DFT results

Within hybrid DFT (HSE06), As2CdO2Y2Zn in P-4m2 is found to have a cell volume V of 145.4 Å³ and a number of formula units Z of 1.
Se4TeTi in C2/m was studied in r2SCAN+D3(BJ), where its unit cell volume (Z = 2) equals 300.2 Å³.
Within MACE-MPA-0 (machine-learned potential), C2SiW in Pmn21 is found to have a volume of the unit cell (Z = 2) of 91.91 Å³.
bismuth(III) bromide in P63/m was studied in PET-OMat-S (machine-learned potential) (remark: doubtful: it relaxed to a cell whose proportions differ from the given one's by over 8%), where its unit cell volume equals 355.9 Å³ and its number of atoms in the cell equals 8.
cadmium silicon diphosphide chalcopyrite was studied in PET-OMAD-S (machine-learned potential), where its unit-cell volume (16 atoms) equals 334.7 Å³.
C4Ta3V in Pm-3m was studied in DFT (PBEsol), where its unit cell volume equals 84.07 Å³ and its number of atoms in the cell equals 8.
BInNSb in R3m was studied in DFT (PBE), where its conventional cell volume (hexagonal axes) equals 213.7 Å³ and its number of atoms in the cell equals 12.
AcVO4 in P21/c was studied in DFT (r2SCAN), where its unit cell volume equals 358.3 Å³ and its number of formula units Z equals 4.
BaNbO3 in P63/mmc was studied in SevenNet-l3i5 (machine-learned potential), where its unit cell volume (20 atoms) equals 302.7 Å³.
Within r2SCAN+rVV10, Pb2ZrTiO6 in P4/mmm is found to have a unit-cell volume of 131.8 Å³, a number of atoms in the cell of 10 and a volume per atom of 13.18 Å³.
MgNi2In in P4/mmm was studied in rev-vdW-DF2, where its conventional cell volume (Z = 1) equals 58.22 Å³ and its volume per atom equals 14.56 Å³.
Ga3N2Sb in P3m1 was studied in DFT-LDA, where its cell volume V (Z = 1) equals 95.50 Å³ and its volume per atom equals 15.92 Å³.
PuPd2 in Fd-3m was studied in DFT (PBEsol), where its conventional cell volume equals 434.5 Å³ and its number of atoms in the cell equals 24.
Within DFT (r2SCAN), C2Sc in C2/c is found to have a volume of the conventional unit cell (12 atoms) of 139.5 Å³ and a volume per atom of 11.63 Å³.
CdTe4Zn3 in P-43m was studied in r2SCAN+rVV10, where its volume of the unit cell equals 237.4 Å³, its number of formula units Z equals 1 and its volume per atom equals 29.67 Å³.
Within DFT (PBEsol), Ca3MgF8 in Cmmm is found to have a unit-cell volume (Z = 2) of 301.1 Å³ and a volume per atom of 12.55 Å³.
B1 indium(II) selenide was studied in GAM, where its cell volume V (Z = 4) equals 229.3 Å³ and its volume per atom equals 28.66 Å³.
Within PBE+D3, ZrSiO4 in I41/amd is found to have a unit cell volume of 264.5 Å³ and a number of atoms in the cell of 24.
BaIn4La in P6/mmm was studied in hybrid DFT (HSE06) (remark: doubtful: it relaxed to a cell whose proportions differ from the given one's by over 8%), where its unit cell volume equals 193.9 Å³ and its number of atoms in the cell equals 6.
Within PET-OMat-S (machine-learned potential), Mg5Zn in P-62m is found to have a unit-cell volume (6 atoms) of 126.1 Å³.
Mn31N32Nb in I4/mmm was studied in DFT (r2SCAN), where its unit cell volume equals 1193 Å³ and its number of formula units Z equals 2.
TiMnCo6 in P4/mmm was studied in DFT (PBEsol), where its conventional cell volume equals 84.01 Å³ and its number of formula units Z equals 1.
Within DFT-LDA, NiAs-type palladium monotelluride is found to have a cell volume of 81.69 Å³, a number of formula units Z of 2 and a volume per atom of 20.42 Å³.
Al2Pt5Zn in Cmmm was studied in PET-OMat-S (machine-learned potential), where its unit cell volume equals 237.3 Å³ and its number of formula units Z equals 2.
PdPb4 in Ccce was studied in DFT (r2SCAN), where its unit cell volume (20 atoms) equals 555.4 Å³.
Li2TiMoO6 in Pnn2 was studied in r2SCAN+rVV10, where its unit cell volume (Z = 2) equals 204.0 Å³.
CuFePb in P4/nmm was studied in rVV10, where its volume of the unit cell equals 105.9 Å³ and its number of atoms in the cell equals 6.
Al3Mn2Ni in P4/mmm was studied in DFT-LDA, where its unit-cell volume equals 71.28 Å³ and its number of formula units Z equals 1.
Sr4BiSbBr2 in P21/m was studied in hybrid DFT (HSE06), where its unit-cell volume equals 605.3 Å³ and its number of atoms in the cell equals 16.
Sc3Pd5In in P63/mcm was studied in DFT (r2SCAN), where its unit cell volume (18 atoms) equals 312.5 Å³.
Mo3S2Te6V in Pmm2 was studied in DFT-LDA, where its unit-cell volume equals 273.1 Å³ and its number of atoms in the cell equals 12.
Within DFT (r2SCAN), CdCeO8V2 in I-4m2 is found to have a cell volume V (24 atoms) of 323.8 Å³ and a volume per atom of 13.49 Å³.